Computed values

| compound | space group | system | theory | remark | result |
|---|---|---|---|---|---|
| monoclinic IrPSe | P2$_{1}$/c, #14 | - | r²SCAN shifted to the HSE06 gap | - | RI (long-wavelength limit) 3.62; electronic contribution to the dielectric constant 13.1; index of refraction at 589 nm 4.20; zero-frequency electronic birefringence Δn(0) 0.090; birefringence value (Δn) at λ = 589 nm 0.288; direct absorption onset at α = 1 μm⁻¹ 2.24 eV |
| YSc(AsO4)2 | I-4m2 | electrons | HSE06 + spin-orbit coupling | - | S (600 K, doping 1e+18 cm⁻³) -520 μV K⁻¹; S (600 K, doping 1e+19 cm⁻³) -325 μV K⁻¹; S (600 K, doping 1e+20 cm⁻³) -161 μV K⁻¹; S (600 K, doping 1e+21 cm⁻³) -82 μV K⁻¹ |
| alpha-quartz O$_{2}$Si | P3$_{2}$21, #154 | $\mathrm{Ga_{Si}}$-$\mathrm{Li_{i}}$ complex | HSE | Ga_Si–Li_i(-2) can rearrange into a lower defect; the host may rearrange around Ga_Si–Li_i(-2); some electrons of Ga_Si–Li_i(-2) may be the host's own; Ga_Si–Li_i can rearrange into a lower defect; the host may rearrange around Li_i(-1) | pairing energy for ($\mathrm{Ga_{Si}}$-$\mathrm{Li_{i}}$)$^{2-}$ formed from $\mathrm{Ga_{Si}}^{-}$ + $\mathrm{Li_{i}}^{-}$ (isolated defects minus complex) 0.07 eV |
| trigonal K$_{4}$O$_{6}$SSe | P3m1, #156 | (0001) biaxial strain, ε = -2% | r²SCAN+D3(BJ) | - | V/N 17.6 Å³/atom |
| glassy germanium-tellurium-sulfur (40 at.% Ge, 43 at.% Te and 17 at.% S) | - | - | r²SCAN+rVV10 | a learned potential made the glass | mean Z*_Ge 2.22 e; mean Z*_S -2.15 e; mean Z*_Te -1.21 e |
| AcZnPuO6 | P312 | - | r²SCAN+U | - | nearest-neighbour Pu–O distance 2.00 Å; nearest-neighbour Zn–O distance 2.11 Å; nearest-neighbour Ac–O distance 2.52 Å |
| Mg2NiCu | Fm-3m | - | DFT-LDA | - | lowest q = 0 optical phonon frequency ν$_{opt}$ (minus sign if imaginary) 119.3 cm⁻¹ |
| rhombohedral AsLi$_{4}$Pu$_{3}$S$_{8}$ | R$\bar{3}$m, #166 | - | r²SCAN | - | VBM offset between the two spin channels 1.22 eV; E$_{CBM}$(opposite spin) − E$_{CBM}$ 0.14 eV |
| monoclinic gold vanadium oxide AuV$_{2}$O$_{6}$ | C2/c, #15 | - | r²SCAN | - | mean Au spin magnetic moment including the spin polarization it induces 0.64 μ_B |
| orthorhombic hafnium tungsten titanium oxide Hf$_{2}$WTiO$_{8}$ | Imm2, #44 | - | PET-OMat-S (machine-learned potential) | - | lowest q = 0 optical phonon frequency ν$_{opt}$ (minus sign if imaginary) -321.4 cm⁻¹ |
| orthorhombic Al$_{4}$CO$_{4}$ | Cmc2$_{1}$, #36 | - | LAK | - | theoretical band gap 4.46 eV |
| monoclinic GaS$_{2}$SbTe(010) surface | Cc, #9 | 13.9 Å thin film | r²SCAN | - | valence band maximum below the vacuum level 5.36 eV |
| tetragonal Fe$_{2}$PSiY | I4mm, #107 | - | r²SCAN | - | largest sphere-integrated spin magnetisation 2.05 μ_B; altermagnetic stabilisation energy, min E$_{other}$ − min E$_{AM}$ -6.2 meV per magnetic atom |
| rhombohedral CdMgSeTe | R3m, #160 | - | HSE | - | electronic contribution to the dielectric constant 5.57; refractive index 2.36; birefringence 0.026; R (below E$_{g}$) 0.164; optical polarizability 17.5 Å³ per formula unit |
| monoclinic titanium palladium silicide TiPdSi | P2$_{1}$/m, #11 | - | r²SCAN | - | interband ε$_{2}$ at 0.5 eV 33; interband ε$_{2}$ at 0.75 eV 29; interband ε$_{2}$ at 1 eV 29; interband ε$_{2}$ at 1.25 eV 33; interband ε$_{2}$ at 1.5 eV 32; interband ε$_{2}$ at 2 eV 26 |
| cubic CrCoRuAl intermetallic | F$\bar{4}$3m, #216 | - | r²SCAN | - | m*$_{DOS}$ (electrons) 5.6 mₑ; effective density of states in the conduction band at room temperature 3.4e+20 cm⁻³; separation between the lowest conduction band and the next one of the same spin 0.16 eV; hole effective mass m$_{h}$* 1.2 mₑ; effective hole mass for density of states calculations 2.5 mₑ; effective density of states in the valence band at room temperature 9.9e+19 cm⁻³ |
| rhombohedral barium magnesium tin antimonide BaMg$_{4}$SnSb$_{2}$ | R$\bar{3}$m, #166 | temperature: 900, bands: hse06, carriers: electrons, doping: 19 | r²SCAN's bands fitted to HSE06's (with spin-orbit coupling) | - | SOC-included HSE06 gap of the input bands 0.52 eV |
| rhombohedral GeNi$_{4}$O$_{8}$Ti(02$\bar{2}$1) surface | R3m, #160 | - | r²SCAN | may be polar | surface energy σ 1.24 J/m2 |
| SrAl2O(BO3)2 | R32 | - | r²SCAN | - | V$_{zz}$(Sr) -5.76 ×10²¹ V/m²; asymmetry parameter of the electric field gradient at Sr 0.00; absolute value of the nuclear quadrupole coupling constant of strontium 42.5 MHz; highest Sr NQR frequency 7.08 MHz; V$_{zz}$(Al) -3.03 ×10²¹ V/m²; asymmetry parameter of the electric field gradient at Al 0.00 |
| Ir8Ni3 | C2/m | +0.75% uniaxial strain along [001] | r²SCAN | - | cell parameter a 8.439 Å; b 3.727 Å; c lattice constant 9.694 Å; ρ 19.31 g/cc; average nearest-neighbor distance 2.644 Å; smallest first-neighbour distance of nickel 2.642 Å |
| cubic ordered Ba$_{0.25}$Sr$_{0.75}$O | Pm$\bar{3}$m, #221 | - | r²SCAN | - | bulk-to-shear modulus ratio 1.70; compressional wave velocity 5.45 km s⁻¹; v$_{t}$ 3.13 km s⁻¹; v$_{m}$ 3.48 km s⁻¹; Θ$_{D}$ 393 K; minimum lattice thermal conductivity κ$_{min}$ 0.94 W m⁻¹ K⁻¹ |
| monoclinic cesium potassium silver phosphide CsKAgP | P2$_{1}$/m, #11 | - | r²SCAN+rVV10 | - | energy above the convex hull 9 meV/atom; cohesive energy per atom 2.53 eV atom⁻¹; ρ 4.21 g/cc |
| rhombohedral AuLuSSe | R$\bar{3}$m, #166 | - | GGA-PBEsol | doubtful | hole eff. mass (directional harmonic avg.) 0.824 mₑ |
| chalcopyrite AgGaS$_{2}$ | I$\bar{4}$2d, #122 | $\mathrm{V_{Ga}}$, under the most favorable growth conditions for the defect | r²SCAN with HSE06 band edges | further charges may be stable | energy of formation for net charge +3 with the electron chemical potential at the VBM 1.89 eV; energy of formation for net charge +2 with the electron chemical potential at the VBM 1.86 eV; energy of formation for net charge +1 with the electron chemical potential at the VBM 1.86 eV; energy of formation for net charge 0 with the electron chemical potential at the VBM 2.50 eV; energy of formation for net charge -2 with the electron chemical potential at the VBM 4.54 eV |